First-principles data

| Compound | Symmetry | Functional | Result |
|---|---|---|---|
| CsTi2Ir8Sb2 | #123 | DFT (r2SCAN) | unit-cell volume (13 atoms) 250.1 Å³ |
| Sr2AuCd3 | #44 | MACE-MPA-0 (machine-learned potential) | unit-cell volume 352.5 Å³; number of atoms in the cell 12 |